Calculated properties

formula	symmetry	case	functional	remark	result	expt.
LaYO3	P21/m	holes	r2SCAN + spin-orbit coupling	-	Seebeck coefficient at 300 K and a carrier concentration of 1e+18 cm⁻³ 740 μV K⁻¹; Seebeck coefficient at 300 K and a carrier concentration of 1e+19 cm⁻³ 542 μV K⁻¹; Seebeck coefficient at 300 K and a carrier concentration of 1e+20 cm⁻³ 344 μV K⁻¹; Seebeck coefficient at 300 K and a carrier concentration of 1e+21 cm⁻³ 153 μV K⁻¹	-
CaBi₂O₅	Cmcm, no. 63	-	r2SCAN + spin-orbit coupling	The undoped crystal's own electrons and holes change the coefficient by 10 μV/K or more up to 10²¹ per cm³ at 300 K, up to 10²¹ at 600 K and up to 10²¹ at 900 K, and the second set's often at heavier doping and lower temperature too. Those values, of which some even have their sign reversed, hang on the overlap, and on giving electrons and holes the same relaxation time. r2SCAN can close a real gap. HSE06 gives these bands no gap	intrinsic Seebeck coefficient along the a axis at 600 K -5 μV K⁻¹; intrinsic Seebeck coefficient along the a axis at 900 K -6 μV K⁻¹; intrinsic Seebeck coefficient along the b axis at 300 K 10 μV K⁻¹; intrinsic Seebeck coefficient along the b axis at 600 K 25 μV K⁻¹; intrinsic Seebeck coefficient along the b axis at 900 K 34 μV K⁻¹	-
Ba₂ScMg₂Bi₄	C2/m, no. 12	-	r2SCAN+rVV10	-	real relative permittivity (n² − k²) at 633 nm 10; imaginary dielectric function ε_2(633 nm) 11	-
Ba₄OF₆	P4₂/nmc, no. 137	-	hybrid DFT (HSE06)	-	calculated smallest direct band-gap energy E_g,dir 5.03 eV; calculated band gap in the presence of spin-orbit coupling 5.01 eV	-
tetragonal AgGaS₂	-	-	r2SCAN+D4	-	static dielectric constant ε_0 8.9	static permittivity = 8.37 (chalcopyrite)
CeAs₂O₆F₂	P3̄m1, no. 164	-	r2SCAN+rVV10	-	shortest As–O bond length 1.66 Å; shortest As–F bond length 1.71 Å; shortest Ce–O bond length 2.23 Å	-
N2H9InP2O8	Fdd2	electrons	r2SCAN + spin-orbit coupling	-	maximum S²σ/τ at 300 K 2.8 ×10¹⁰ W/(m K² s); maximum S²σ/τ at 600 K 7.8 ×10¹⁰ W/(m K² s); maximum S²σ/τ at 900 K 14 ×10¹⁰ W/(m K² s)	-
Cu₄Au	C2/m, no. 12	-	DFT (r2SCAN)	-	imaginary part of the interband dielectric function at 3 eV 6.8; imaginary part of the interband dielectric function at 5 eV 6.0	-
amorphous (SiO₂)₀.₆₆(ZnO)₀.₂₃(CaO)₀.₁₁	-	-	r2SCAN with HSE06's shift	a learned potential made the glass	calculated Tauc gap 5.149 eV; refractive index at a wavelength of 633 nm 1.576	-
YCo2NiB	P4/mmm	-	DFT (r2SCAN)	-	imaginary part of the interband dielectric function at 3 eV 12; imaginary part of the interband dielectric function at 5 eV 7.2	-
LuCoH₃	Cmcm, no. 63	-	DFT (r2SCAN)	-	formation energy relative to the convex hull 15 meV atom⁻¹; cohesive energy (E_coh) 3.75 eV/atom; ρ 9.13 g/cm^3	-
Co₃MnO₈	P6₃mc, no. 186	-	r2SCAN+U	-	Co-site V_zz -19.1 ×10²¹ V/m²; asymmetry parameter η of the Co EFG tensor 0.17; Co NQCC (absolute value) 194 MHz; highest NQR transition frequency for Co 41.5 MHz; Mn-site V_zz -1.35 ×10²¹ V/m²; asymmetry parameter η of the Mn EFG tensor 0.00	-
CuCrS2	R3m	-	DFT (r2SCAN)	-	formation energy relative to the convex hull 10 meV atom⁻¹; cohesive energy (E_coh) 4.09 eV/atom; ρ 4.57 g/cm^3	-
ScInTe3	Cmc21	Mn on In's site	the study of a defect in HSE06 (with r2SCAN+rVV10's lattice and size correction)	-	acceptor transition level of the defect above the valence band maximum (HSE06) 0.02 eV; deepest defect transition level measured from the nearer of the VBM and CBM (HSE06) 0.02 eV	-
Ba3Zn3Al	Cmcm	-	DFT (r2SCAN)	-	worst-axis resistivity scaling figure of merit ρ_0 × λ 92.4 ×10⁻¹⁶ Ω m²	-
Y₃AlSi₃	Cmcm, no. 63	-	DFT (r2SCAN)	metallic, and in good metals electrons carry most of the heat	K/μ 1.39; compressional wave velocity 6.48 km s⁻¹; v_t 3.92 km s⁻¹; Debye sound velocity v_D 4.33 km s⁻¹; Debye temperature θ_D 470 K; amorphous limit of the lattice thermal conductivity 1.1 W/m·K	-